First-principles data

Within r2SCAN meta-GGA, Fe<sub>6</sub>Zn<sub>2</sub>Ga (C2/m) is found to have an E<sub>hull</sub> of 88 meV per atom, an E<sub>coh</sub> of 3.73 eV per atom, an electronic density of states at the Fermi level N(E<sub>F</sub>) of 0.50 per eV per atom, a γ<sub>bare</sub> of 10.62 mJ/(mol K²) and a ρ of 7.98 g cm⁻³.

Within r²SCAN+rVV10, Ag<sub>2</sub>GeTe<sub>3</sub> (Imm2) is found to have an E<sub>hull</sub> of 21 meV per atom, an E<sub>coh</sub> of 3.03 eV per atom, an electronic density of states at the Fermi level N(E<sub>F</sub>) of 0.17 per eV per atom, a γ<sub>bare</sub> of 2.40 mJ/(mol K²), a ρ of 6.03 g cm⁻³ and a ΔE<sub>f</sub> with SOC of -0.042 eV per atom.

Within r2SCAN meta-GGA, VWRu (P4/nmm) is found to have an E<sub>hull</sub> of 101 meV per atom, an E<sub>coh</sub> of 6.43 eV per atom, an electronic density of states at the Fermi level N(E<sub>F</sub>) of 0.59 per eV per atom, a γ<sub>bare</sub> of 4.17 mJ/(mol K²), a ρ of 12.99 g cm⁻³ and a ΔE<sub>f</sub> with SOC of -0.111 eV per atom.

Au<sub>4</sub>Zn<sub>2</sub>In (Cmcm) was studied in r2SCAN meta-GGA, where its E<sub>hull</sub> equals 78 meV per atom, its E<sub>coh</sub> equals 2.86 eV per atom, its electronic density of states at the Fermi level N(E<sub>F</sub>) equals 0.26 per eV per atom, its γ<sub>bare</sub> equals 4.20 mJ/(mol K²), its ρ equals 13.77 g cm⁻³ and its ΔE<sub>f</sub> with SOC equals -0.149 eV per atom.

Y3Pd20P6 (Fm-3m) was studied in r2SCAN meta-GGA, where its E<sub>hull</sub> equals 0.0 meV per atom, its E<sub>coh</sub> equals 4.72 eV per atom, its electronic density of states at the Fermi level N(E<sub>F</sub>) equals 0.43 per eV per atom, its γ<sub>bare</sub> equals 29.3 mJ/(mol K²) and its ρ equals 9.47 g cm⁻³.

Within r²SCAN+rVV10, Cs<sub>2</sub>Sn<sub>2</sub>As<sub>2</sub>Se (C2/m) is found to have an E<sub>hull</sub> of 112 meV per atom, an E<sub>coh</sub> of 3.06 eV per atom, an electronic density of states at the Fermi level N(E<sub>F</sub>) of 0.24 per eV per atom, a γ<sub>bare</sub> of 3.92 mJ/(mol K²), a ρ of 4.76 g cm⁻³ and a ΔE<sub>f</sub> with SOC of -0.581 eV per atom.

CoNi<sub>2</sub>Bi<sub>2</sub>S<sub>2</sub> (C2/m) was studied in r2SCAN meta-GGA, where its E<sub>hull</sub> equals 49 meV per atom, its E<sub>coh</sub> equals 3.76 eV per atom, its electronic density of states at the Fermi level N(E<sub>F</sub>) equals 0.29 per eV per atom, its γ<sub>bare</sub> equals 4.83 mJ/(mol K²), its ρ equals 8.54 g cm⁻³ and its ΔE<sub>f</sub> with SOC equals -0.233 eV per atom.

Within r2SCAN meta-GGA, Sc<sub>3</sub>Mg<sub>2</sub>Ga<sub>4</sub> (C2/m) is found to have an E<sub>hull</sub> of 72 meV per atom, an E<sub>coh</sub> of 3.45 eV per atom, an electronic density of states at the Fermi level N(E<sub>F</sub>) of 0.50 per eV per atom, a γ<sub>bare</sub> of 10.62 mJ/(mol K²) and a ρ of 4.51 g cm⁻³.

Within r2SCAN meta-GGA, TbV<sub>4</sub>Fe<sub>8</sub> (I4/mmm) is found to have an E<sub>hull</sub> of 76 meV per atom, an electronic density of states at the Fermi level N(E<sub>F</sub>) of 0.54 per eV per atom, a γ<sub>bare</sub> of 16.5 mJ/(mol K²), a ρ of 7.63 g cm⁻³ and a net magnetic moment excluding 4f moments of 11.06 μB per formula unit.

Within r2SCAN meta-GGA, Dy4Ni2InGe4 (C2/m) is found to have an E<sub>hull</sub> of 0.0 meV per atom, an electronic density of states at the Fermi level N(E<sub>F</sub>) of 0.29 per eV per atom, a γ<sub>bare</sub> of 7.6 mJ/(mol K²) and a ρ of 9.02 g cm⁻³.

Within r2SCAN meta-GGA, Dy3Ru4Si12 (Cmce) is found to have an E<sub>hull</sub> of 3 meV per atom, an electronic density of states at the Fermi level N(E<sub>F</sub>) of 0.21 per eV per atom, a γ<sub>bare</sub> of 9.3 mJ/(mol K²) and a ρ of 6.75 g cm⁻³.

Within r2SCAN meta-GGA, TaMnSi (P-62m) is found to have an E<sub>hull</sub> of 24 meV per atom, an E<sub>coh</sub> of 5.84 eV per atom, an electronic density of states at the Fermi level N(E<sub>F</sub>) of 0.50 per eV per atom, a γ<sub>bare</sub> of 3.54 mJ/(mol K²), a ρ of 10.4 g cm⁻³ and a ΔE<sub>f</sub> with SOC of -0.556 eV per atom.